Calculated properties

Crystal  Space group  Functional  Result
Mg3Ga2S6  R3  HSE06  electronic permittivity 4.26; refractive index 2.06; birefringence 0.010; reflectance below the gap 0.121; electronic polarisability 31.6 Å³ per formula unit
Sc2MgZrN  P4/mmm  r2SCAN  elastic constant (C11) 193 GPa; elastic constant (C12) 60.2 GPa; elastic constant (C13) 58.5 GPa; elastic constant (C33) 245 GPa; elastic constant (C44) 84.9 GPa; elastic constant (C66) 87.9 GPa